DFT results

monoclinic BaPt$_{2}$GeBi(100) slab in P2$_{1}$/m, 9.5 Å thin film by r2SCAN+SOC → workfunction 3.44 eV
tetragonal FePd$_{6}$Au intermetallic in I4$_{1}$/amd, (101) slab by DFT (r2SCAN) → workfunction 4.90 eV
Mg2Ni3Zn in P63/mmc, (11-22) surface, no spin by DFT (r2SCAN) → workfunction 4.12 eV
orthorhombic Gd$_{2}$Ni$_{2}$Al intermetallic in Immm, (013) slab by DFT (r2SCAN) → workfunction 3.46 eV
CaZn5 in P6/mmm, (10-10) surface, ending in Zn over 2 Zn by DFT (r2SCAN) → workfunction 4.18 eV
Y7In3N2 in Cmmm, (110) surface, ending in In over Y by DFT (r2SCAN) → workfunction 3.34 eV
TiAuAl, (11-20) film, about 9 Å thick by DFT (r2SCAN) → workfunction 4.66 eV
hexagonal LiBa$_{3}$N (lithium barium nitride) in P6$_{3}$/mmc, (10$\bar{1}$0) slab, Li-terminated, with Ba beneath by r2SCAN+rVV10 → workfunction 2.77 eV